{"compound": "ZrCuSn", "space_group": "P63/mmc", "method": "r2SCAN", "energy above hull [meV/atom]": 20, "cohesive energy [eV/atom]": 4.69, "states at Fermi level [per eV per atom]": 0.33, "unenhanced Sommerfeld coefficient [mJ/(mol K²)]": 2.31, "density [g/cm³]": 8.14, "formation energy with spin-orbit coupling [eV/atom]": -0.413}
{"compound": "Ba5In2Bi5", "space_group": "C2/m", "method": "r2SCAN+rVV10", "energy above hull [meV/atom]": 90, "cohesive energy [eV/atom]": 3.31, "states at Fermi level [per eV per atom]": 0.31, "unenhanced Sommerfeld coefficient [mJ/(mol K²)]": 8.9, "density [g/cm³]": 6.95, "formation energy with spin-orbit coupling [eV/atom]": -0.882}
{"compound": "Ti5Si", "space_group": "R32", "system": "at 2.5 GPa", "method": "PBEsol+DMFT", "electronic heat capacity coefficient γ [mJ/(mol K²)]": 13.740}
{"compound": "InMo2N3", "space_group": "P-6m2", "method": "PET-MAD, harmonic, on a structure that the potential relaxed and DFT didn't", "ratio of the lowest phonon gap's upper edge to its lower (1 if there is no gap) by a learned potential": 1.43, "zero-point energy by a learned potential [meV per atom]": 68.0, "vibrational entropy at 298 K by a learned potential [J/(mol K)]": 111.0}
{"compound": "W2Rh9Cu", "space_group": "P4/mmm", "method": "r2SCAN", "energy above hull [meV/atom]": 12, "cohesive energy [eV/atom]": 5.92, "states at Fermi level [per eV per atom]": 0.60, "unenhanced Sommerfeld coefficient [mJ/(mol K²)]": 17.0, "density [g/cm³]": 13.56, "formation energy with spin-orbit coupling [eV/atom]": -0.179}
{"compound": "Ca3Pt4Zn7", "space_group": "C2/m", "method": "r2SCAN", "energy above hull [meV/atom]": 27, "cohesive energy [eV/atom]": 3.48, "states at Fermi level [per eV per atom]": 0.39, "unenhanced Sommerfeld coefficient [mJ/(mol K²)]": 12.9, "density [g/cm³]": 8.88, "formation energy with spin-orbit coupling [eV/atom]": -0.654}
{"compound": "WRh", "space_group": "P4/mmm", "method": "PET-OMAD-S (machine-learned potential)", "entropy at 298.15 K [J/(mol K)]": 69.44}
{"compound": "CuTe2", "space_group": "P-3m1", "method": "r2SCAN+rVV10", "energy above hull [meV/atom]": 31, "cohesive energy [eV/atom]": 3.06, "states at Fermi level [per eV per atom]": 0.50, "unenhanced Sommerfeld coefficient [mJ/(mol K²)]": 3.51, "density [g/cm³]": 7.59, "formation energy with spin-orbit coupling [eV/atom]": -0.016}
{"compound": "La6Sn2BiTe3", "space_group": "C2/m", "method": "r2SCAN+rVV10", "energy above hull [meV/atom]": 7, "cohesive energy [eV/atom]": 5.03, "states at Fermi level [per eV per atom]": 0.25, "unenhanced Sommerfeld coefficient [mJ/(mol K²)]": 7.0, "density [g/cm³]": 6.56, "formation energy with spin-orbit coupling [eV/atom]": -1.492}
{"compound": "RbH2TeCl8", "space_group": "P-1", "method": "r2SCAN+rVV10", "energy above hull [meV/atom]": 51, "cohesive energy [eV/atom]": 2.47, "states at Fermi level [per eV per atom]": 0.31, "unenhanced Sommerfeld coefficient [mJ/(mol K²)]": 8.6, "density [g/cm³]": 2.53, "formation energy with spin-orbit coupling [eV/atom]": -0.924}
{"compound": "Ca2(AsO4)Cl", "space_group": "Pbcm", "method": "r2SCAN", "vibrational entropy (50 K) [J/(mol K)]": 11.2, "vibrational entropy (100 K) [J/(mol K)]": 48.0, "vibrational entropy (200 K) [J/(mol K)]": 122.4, "vibrational entropy (298 K) [J/(mol K)]": 180.8, "vibrational entropy (600 K) [J/(mol K)]": 301.6, "vibrational entropy (1000 K) [J/(mol K)]": 398.4}
{"compound": "Ba4ZrAs4", "space_group": "P42/nmc", "method": "r2SCAN+rVV10", "vibrational entropy (50 K) [J/(mol K)]": 76.5, "vibrational entropy (100 K) [J/(mol K)]": 180.9, "vibrational entropy (200 K) [J/(mol K)]": 316.8, "vibrational entropy (298 K) [J/(mol K)]": 403.2, "vibrational entropy (600 K) [J/(mol K)]": 557.1, "vibrational entropy (1000 K) [J/(mol K)]": 671.4}